First-principles data

Within PBEsol, In2GaAlS5O (Cm) is found to have a unit cell volume of 378.2 Å³ and a number of formula units Z of 2.
Mg2CdZnO4 (R-3m, #166) was studied in PBEsol, where its unit cell volume (hexagonal axes, 24 atoms) equals 248.3 Å³.